First-principles data

Calculations on Na3LiWO5 in P-1 with r²SCAN+SOC yield an energy separation of the spin-split valence bands of 0.00 meV, a valence-band spin-splitting constant of 0.00 eV Å, a conduction-band spin splitting of 0.00 meV and a conduction band spin splitting parameter αc of 0.00 eV Å.

With r²SCAN+SOC, we obtain for C10H11AuIN3 in #2 an energy separation of the spin-split valence bands of 0.00 meV, a valence-band spin-splitting constant of 0.00 eV Å, a conduction-band spin splitting of 0.00 meV and a conduction band spin splitting parameter αc of 0.00 eV Å.

With r²SCAN+SOC, we obtain for Li2Ca4Si4O13 in P-1 an energy separation of the spin-split valence bands of 0.00 meV, a valence-band spin-splitting constant of 0.00 eV Å, a conduction-band spin splitting of 0.00 meV and a conduction band spin splitting parameter αc of 0.00 eV Å.

Calculations on Cs2Hg3Br8 in #12 with r²SCAN+SOC yield an energy separation of the spin-split valence bands of 0.00 meV, a valence-band spin-splitting constant of 0.00 eV Å, a conduction-band spin splitting of 0.00 meV and a conduction band spin splitting parameter αc of 0.00 eV Å.